DFT results

cubic ordered AlSb0.125As0.875 (F-43m, No. 216); r²SCAN; Debye velocity v_D 3.71 km s⁻¹; fastest elastic wave speed in any crystal direction 6.21 km s⁻¹; min. single-crystal sound speed (all directions) 2.79 km s⁻¹; acoustic impedance Z (polycrystal) 22.1 MRayl; Cahill–Watson–Pohl κ_L,min at T = 300 K 0.77 W/m-K